Computed values

1. monoclinic GeSbAs2 (Cm): DFT (PBEsol) Ge-site bond length averaged over the 5 nearest neighbours 2.693 Å